DFT results

Within r²SCAN, HfTaCu in P4/nmm is found to have an electrons per atom (filled shells, Hf 5d) of 3.2, a band centre from the Fermi level (filled shells, Hf 5d) of -2.08 eV, an electrons per atom (filled shells, Ta 5d) of 4.1, a band centre from the Fermi level (filled shells, Ta 5d) of -1.68 eV, an electrons per atom (filled shells, Cu 3d) of 9.7 and a band centre from the Fermi level (filled shells, Cu 3d) of -3.42 eV.

Within r²SCAN, K10SrSn12 intermetallic in I-43m is found to have an electrons per atom (filled shells, K 3p) of 6.0, a band centre from the valence band top (filled shells, K 3p) of -14.72 eV, an electrons per atom (filled shells, Sn 5s) of 1.6, a band centre from the valence band top (filled shells, Sn 5s) of -6.14 eV, an electrons per atom (filled shells, Sn 5p) of 3.0 and a band centre from the valence band top (filled shells, Sn 5p) of -1.12 eV.

ZrZn11 intermetallic in I4_1/amd was studied in r²SCAN, where its electrons per atom (filled shells, Zr 4d) equals 3.8, its band centre from the Fermi level (filled shells, Zr 4d) equals -2.01 eV, its electrons per atom (filled shells, Zn 3d) equals 10 and its band centre from the Fermi level (filled shells, Zn 3d) equals -8.21 eV.

Ba3TiTa2O9 (barium titanium tantalum oxide) in P-1 was studied in r2SCAN+U, where its electrons per atom (filled shells, Ba 5p) equals 5.9, its band centre from the Fermi level (filled shells, Ba 5p) equals -13.84 eV, its electrons per atom (filled shells, Ti 3d) equals 2.4, its band centre from the Fermi level (filled shells, Ti 3d) equals -2.38 eV, its electrons per atom (filled shells, Ta 5d) equals 2.4 and its band centre from the Fermi level (filled shells, Ta 5d) equals -6.64 eV.

Y2Ni3RuGa4 intermetallic in P-4m2 was studied in r²SCAN, where its electrons per atom (filled shells, Ga 4s) equals 1.2, its band centre from the Fermi level (filled shells, Ga 4s) equals -6.85 eV, its electrons per atom (filled shells, Ga 4p) equals 2.3 and its band centre from the Fermi level (filled shells, Ga 4p) equals -2.95 eV.

Within r2SCAN+rVV10, C6H14Cl2N8Sn in P2_1/c is found to have an electrons per atom (filled shells, Sn 5s) of 1.1, a band centre from the valence band top (filled shells, Sn 5s) of -6.42 eV, an electrons per atom (filled shells, Sn 5p) of 1.4, a band centre from the valence band top (filled shells, Sn 5p) of -3.52 eV, an electrons per atom (filled shells, C 2p) of 2.9 and a band centre from the valence band top (filled shells, C 2p) of -4.46 eV.

SnS (stannous sulfide) in P6_3mc was studied in r2SCAN+rVV10, where its electrons per atom (filled shells, Sn 5s) equals 1.8, its band centre from the Fermi level (filled shells, Sn 5s) equals -6.40 eV, its electrons per atom (filled shells, Sn 5p) equals 1.8, its electrons per atom (filled shells, S 3p) equals 4.5 and its band centre from the Fermi level (filled shells, S 3p) equals -3.97 eV.

Within r²SCAN, EuCu5Al7 intermetallic in Imm2 is found to have an electrons per atom (filled shells, Al 3p) of 2.3 and a band centre from the Fermi level (filled shells, Al 3p) of -3.93 eV.

Within r²SCAN, Li5SbS in P4/mmm is found to have an electrons per atom (filled shells, Sb 5s) of 1.6, a band centre from the valence band top (filled shells, Sb 5s) of -8.92 eV, an electrons per atom (filled shells, Sb 5p) of 4.9, a band centre from the valence band top (filled shells, Sb 5p) of -1.93 eV, an electrons per atom (filled shells, S 3p) of 5.4 and a band centre from the valence band top (filled shells, S 3p) of -4.02 eV.

Within r2SCAN+rVV10, Er5Sb3 (erbium antimonide) in Pnma is found to have an electrons per atom (filled shells, Er 5d) of 2.2, a band centre from the Fermi level (filled shells, Er 5d) of -2.08 eV, an electrons per atom (filled shells, Sb 5s) of 1.5, a band centre from the Fermi level (filled shells, Sb 5s) of -10.01 eV, an electrons per atom (filled shells, Sb 5p) of 3.7 and a band centre from the Fermi level (filled shells, Sb 5p) of -3.26 eV.

Sr2IrIn in Amm2 was studied in r²SCAN, where its electrons per atom (filled shells, Ir 5d) equals 8.6, its band centre from the Fermi level (filled shells, Ir 5d) equals -1.68 eV, its electrons per atom (filled shells, In 5s) equals 1.6, its band centre from the Fermi level (filled shells, In 5s) equals -5.72 eV, its electrons per atom (filled shells, In 5p) equals 2.7 and its band centre from the Fermi level (filled shells, In 5p) equals -2.02 eV.

LaEuPd2 in Amm2 was studied in r²SCAN, where its electrons per atom (filled shells, La 5d) equals 2.0, its band centre from the Fermi level (filled shells, La 5d) equals -2.29 eV, its electrons per atom (filled shells, La 4f) equals 0.2, its band centre from the Fermi level (filled shells, La 4f) equals -2.32 eV, its electrons per atom (filled shells, Eu 5d) equals 1.5 and its band centre from the Fermi level (filled shells, Eu 5d) equals -2.20 eV.